Zn5Ga4Al2 (C2/m, No. 12) / r2SCAN / unscreened Drude plasma energy 7.18 eV / minimum Drude plasma frequency over polarization directions 6.22 eV / lowest-energy plasmon 13.78 eV / −ε′/ε″ (633 nm) 1.2 / absorptance averaged over the solar spectrum in the opaque limit 16 % / luminous transmittance T_lum for a 10 nm thin film 9 %
SrGa2Al4 (Cmmm) / r2SCAN / unscreened Drude plasma energy 6.36 eV / minimum Drude plasma frequency over polarization directions 5.29 eV / lowest-energy plasmon 13.64 eV / −ε′/ε″ (633 nm) 0.22 / absorptance averaged over the solar spectrum in the opaque limit 29 % / luminous transmittance T_lum for a 10 nm thin film 12 %
La2Rh4ZnSi3 (P-4m2) / r2SCAN / unscreened Drude plasma energy 3.71 eV / minimum Drude plasma frequency over polarization directions 2.42 eV / lowest-energy plasmon 15.14 eV / −ε′/ε″ (633 nm) 0.08 / absorptance averaged over the solar spectrum in the opaque limit 43 % / luminous transmittance T_lum for a 10 nm thin film 29 %
SrPdAg2In (Imm2, No. 44) / r2SCAN / unscreened Drude plasma energy 5.33 eV / minimum Drude plasma frequency over polarization directions 4.81 eV / lowest-energy plasmon 7.92 eV / −ε′/ε″ (633 nm) 1.4 / absorptance averaged over the solar spectrum in the opaque limit 28 % / luminous transmittance T_lum for a 10 nm thin film 42 %
TiBe2 (titanium diberyllide) (Fd-3m, No. 227) / r2SCAN / unscreened Drude plasma energy 3.67 eV / lowest-energy plasmon 18.06 eV / absorptance averaged over the solar spectrum in the opaque limit 42 % / luminous transmittance T_lum for a 10 nm thin film 23 % / absorptive part ε2 of the interband dielectric function averaged from 800 to 2500 nm 38
NbS (niobium monosulfide) (Pnma, No. 62) / r2SCAN / unscreened Drude plasma energy 3.96 eV / minimum Drude plasma frequency over polarization directions 3.19 eV / lowest-energy plasmon 22.35 eV / absorptance averaged over the solar spectrum in the opaque limit 46 % / luminous transmittance T_lum for a 10 nm thin film 23 % / spectral width of the indefinite-permittivity range 0.00 eV
Ca2YPt (P4mm, No. 99) / r2SCAN / unscreened Drude plasma energy 3.65 eV / minimum Drude plasma frequency over polarization directions 3.54 eV / lowest-energy plasmon 9.97 eV / −ε′/ε″ (633 nm) 1.0 / absorptance averaged over the solar spectrum in the opaque limit 36 % / luminous transmittance T_lum for a 10 nm thin film 49 %
Fe2Pd3Cu (P4/mmm) / r2SCAN / unscreened Drude plasma energy 6.34 eV / minimum Drude plasma frequency over polarization directions 6.06 eV / −ε′/ε″ (633 nm) 0.28 / absorptance averaged over the solar spectrum in the opaque limit 34 % / luminous transmittance T_lum for a 10 nm thin film 20 % / spectral width of the indefinite-permittivity range 0.00 eV
Y7Pt2Se2 (Imm2, No. 44) / r2SCAN / unscreened Drude plasma energy 2.03 eV / minimum Drude plasma frequency over polarization directions 0.83 eV / lowest-energy plasmon 14.21 eV / absorptance averaged over the solar spectrum in the opaque limit 52 % / luminous transmittance T_lum for a 10 nm thin film 40 % / spectral width of the indefinite-permittivity range 0.00 eV
HfNiBC (P4/nmm) / r2SCAN / unscreened Drude plasma energy 4.86 eV / minimum Drude plasma frequency over polarization directions 4.25 eV / lowest-energy plasmon 6.35 eV / −ε′/ε″ (633 nm) 0.23 / absorptance averaged over the solar spectrum in the opaque limit 45 % / luminous transmittance T_lum for a 10 nm thin film 32 %
Sc3MgGa12 (P4/mmm) / r2SCAN / unscreened Drude plasma energy 6.29 eV / minimum Drude plasma frequency over polarization directions 5.90 eV / lowest-energy plasmon 14.40 eV / −ε′/ε″ (633 nm) 0.53 / absorptance averaged over the solar spectrum in the opaque limit 25 % / luminous transmittance T_lum for a 10 nm thin film 11 %
W3Rh3Pt2 (Pmmm, No. 47) / r2SCAN / unscreened Drude plasma energy 3.99 eV / minimum Drude plasma frequency over polarization directions 3.50 eV / lowest-energy plasmon 13.55 eV / −ε′/ε″ (633 nm) 0.16 / absorptance averaged over the solar spectrum in the opaque limit 32 % / luminous transmittance T_lum for a 10 nm thin film 11 %
Sc3SnO (P4/mbm, No. 127) / r2SCAN / unscreened Drude plasma energy 2.37 eV / minimum Drude plasma frequency over polarization directions 2.18 eV / lowest-energy plasmon 8.20 eV / absorptance averaged over the solar spectrum in the opaque limit 51 % / luminous transmittance T_lum for a 10 nm thin film 42 % / spectral width of the indefinite-permittivity range 0.00 eV
LaNiIn (C2/m, No. 12) / r2SCAN / unscreened Drude plasma energy 3.07 eV / minimum Drude plasma frequency over polarization directions 2.73 eV / lowest-energy plasmon 12.08 eV / absorptance averaged over the solar spectrum in the opaque limit 45 % / luminous transmittance T_lum for a 10 nm thin film 25 % / spectral width of the indefinite-permittivity range 0.00 eV
YScAs2 (P4/mmm, No. 123) / r2SCAN / unscreened Drude plasma energy 2.03 eV / minimum Drude plasma frequency over polarization directions 1.98 eV / lowest-energy plasmon 16.71 eV / absorptance averaged over the solar spectrum in the opaque limit 60 % / luminous transmittance T_lum for a 10 nm thin film 34 % / spectral width of the indefinite-permittivity range 0.00 eV
SrZn4Sn3 (P4/mmm) / r2SCAN / unscreened Drude plasma energy 4.30 eV / minimum Drude plasma frequency over polarization directions 3.37 eV / lowest-energy plasmon 12.34 eV / absorptance averaged over the solar spectrum in the opaque limit 38 % / luminous transmittance T_lum for a 10 nm thin film 21 % / spectral width of the indefinite-permittivity range 0.00 eV
CaAu2 (P6/mmm, No. 191) / r2SCAN / unscreened Drude plasma energy 5.96 eV / minimum Drude plasma frequency over polarization directions 4.82 eV / lowest-energy plasmon 8.30 eV / −ε′/ε″ (633 nm) 0.63 / absorptance averaged over the solar spectrum in the opaque limit 39 %
MnNi6In (P4/mmm, No. 123) / r2SCAN / unscreened Drude plasma energy 5.36 eV / minimum Drude plasma frequency over polarization directions 5.19 eV / lowest-energy plasmon 11.59 eV / −ε′/ε″ (633 nm) 0.37 / absorptance averaged over the solar spectrum in the opaque limit 35 % / luminous transmittance T_lum for a 10 nm thin film 20 %
TiVWIr (F-43m, No. 216) / r2SCAN / unscreened Drude plasma energy 2.79 eV / lowest-energy plasmon 14.08 eV / −ε′/ε″ (633 nm) 0.16 / absorptance averaged over the solar spectrum in the opaque limit 34 % / luminous transmittance T_lum for a 10 nm thin film 13 % / absorptive part ε2 of the interband dielectric function averaged from 800 to 2500 nm 66
Ca3Mg2Ag7 (R-3m) / r2SCAN / unscreened Drude plasma energy 5.26 eV / minimum Drude plasma frequency over polarization directions 4.77 eV / lowest-energy plasmon 3.74 eV / photon-energy span of the clear window above the plasmon 0.00 eV / −ε′/ε″ (633 nm) 3.0 / absorptance averaged over the solar spectrum in the opaque limit 16 %
Ta6NbPd (Cmmm, No. 65) / r2SCAN / unscreened Drude plasma energy 4.57 eV / minimum Drude plasma frequency over polarization directions 3.72 eV / lowest-energy plasmon 22.13 eV / −ε′/ε″ (633 nm) 0.53 / absorptance averaged over the solar spectrum in the opaque limit 31 % / luminous transmittance T_lum for a 10 nm thin film 20 %
Hf2AsP (P63/mmc) / r2SCAN / unscreened Drude plasma energy 3.14 eV / minimum Drude plasma frequency over polarization directions 2.47 eV / lowest-energy plasmon 19.75 eV / absorptance averaged over the solar spectrum in the opaque limit 46 % / luminous transmittance T_lum for a 10 nm thin film 27 % / spectral width of the indefinite-permittivity range 0.00 eV
TiNbMn (Imma, No. 74) / r2SCAN / unscreened Drude plasma energy 3.59 eV / minimum Drude plasma frequency over polarization directions 3.03 eV / lowest-energy plasmon 18.04 eV / −ε′/ε″ (633 nm) 0.04 / absorptance averaged over the solar spectrum in the opaque limit 39 % / luminous transmittance T_lum for a 10 nm thin film 16 %
FeNi3 (P4/mmm) / r2SCAN / unscreened Drude plasma energy 6.94 eV / minimum Drude plasma frequency over polarization directions 6.24 eV / lowest-energy plasmon 11.70 eV / −ε′/ε″ (633 nm) 0.34 / absorptance averaged over the solar spectrum in the opaque limit 30 % / luminous transmittance T_lum for a 10 nm thin film 17 %
NaCl-type thorium mononitride / r2SCAN / unscreened Drude plasma energy 6.67 eV / lowest-energy plasmon 2.72 eV / interband absorption onset energy 1.28 eV / photon-energy span of the clear window above the plasmon 0.00 eV / −ε′/ε″ (633 nm) 1.3 / absorptance averaged over the solar spectrum in the opaque limit 35 %
Rb2CrCl4 (I4/mmm) / r²SCAN+U+rVV10 / unscreened Drude plasma energy 1.57 eV / minimum Drude plasma frequency over polarization directions 0.17 eV / lowest-energy plasmon 1.46 eV / interband absorption onset energy 0.46 eV / photon-energy span of the clear window above the plasmon 4.86 eV / absorptance averaged over the solar spectrum in the opaque limit 87 %
La3InAl2 (P-3m1, No. 164) / r2SCAN / unscreened Drude plasma energy 3.02 eV / minimum Drude plasma frequency over polarization directions 2.73 eV / lowest-energy plasmon 11.81 eV / −ε′/ε″ (633 nm) 0.17 / absorptance averaged over the solar spectrum in the opaque limit 38 % / luminous transmittance T_lum for a 10 nm thin film 18 %
SrAgAl (P21/c, No. 14) / r2SCAN / unscreened Drude plasma energy 2.94 eV / minimum Drude plasma frequency over polarization directions 2.43 eV / lowest-energy plasmon 9.91 eV / −ε′/ε″ (633 nm) 0.75 / absorptance averaged over the solar spectrum in the opaque limit 37 % / luminous transmittance T_lum for a 10 nm thin film 36 %
Ta2Cr3Si (P63/mmc, No. 194) / r2SCAN / unscreened Drude plasma energy 2.59 eV / lowest-energy plasmon 22.04 eV / absorptance averaged over the solar spectrum in the opaque limit 39 % / luminous transmittance T_lum for a 10 nm thin film 14 % / spectral width of the indefinite-permittivity range 0.00 eV / absorptive part ε2 of the interband dielectric function averaged from 800 to 2500 nm 50
CaRh6Sn3Si (P-6m2) / r2SCAN / unscreened Drude plasma energy 3.22 eV / minimum Drude plasma frequency over polarization directions 3.00 eV / lowest-energy plasmon 15.94 eV / −ε′/ε″ (633 nm) 0.04 / absorptance averaged over the solar spectrum in the opaque limit 43 % / luminous transmittance T_lum for a 10 nm thin film 25 %
Sb(SeO3)2 (R3, No. 146) / r²SCAN+rVV10 / unscreened Drude plasma energy 1.86 eV / minimum Drude plasma frequency over polarization directions 0.75 eV / lowest-energy plasmon 1.00 eV / interband absorption onset energy 2.57 eV / photon-energy span of the clear window above the plasmon 1.57 eV / absorptance averaged over the solar spectrum in the opaque limit 81 %
MgPdAu (Cm, No. 8) / r2SCAN / unscreened Drude plasma energy 6.22 eV / minimum Drude plasma frequency over polarization directions 4.72 eV / −ε′/ε″ (633 nm) 0.52 / absorptance averaged over the solar spectrum in the opaque limit 33 % / luminous transmittance T_lum for a 10 nm thin film 32 % / spectral width of the indefinite-permittivity range 0.00 eV